Computed values

tetragonal AgBS2 (#122); PET-OMAD-S (machine-learned potential); elastic modulus C11 149.7 GPa; elastic modulus C12 91.96 GPa; elastic modulus C13 84.41 GPa; elastic modulus C33 111.1 GPa; elastic modulus C44 -19.28 GPa; frequency of the highest optical mode at Γ in the computed cell 641.2 1/cm
tetragonal GaZn2Pt (#123); PET-MAD-S 1.6 (machine-learned potential); elastic modulus C11 113.8 GPa; elastic modulus C12 117.5 GPa; elastic modulus C13 100.8 GPa; elastic modulus C33 257.1 GPa; elastic modulus C44 71.56 GPa
tetragonal Ca2SiTe4 (#121); PBEsol (remark: doubtful: the cell is unstable against strain in DFT); elastic modulus C11 25.03 GPa; elastic modulus C12 6.86 GPa; elastic modulus C13 5.19 GPa; elastic modulus C33 8.51 GPa; elastic modulus C44 -3.73 GPa
tetragonal AlPt2Ti (#123), with the lattice vectors of TiCu2Al; HSE06 (remark: doubtful: differences from other cells or methods may come from unequal k-meshes, smearings or other settings); elastic modulus C11 107.3 GPa; elastic modulus C12 398.3 GPa; elastic modulus C13 263.6 GPa; elastic modulus C33 394.9 GPa; elastic modulus C44 148.8 GPa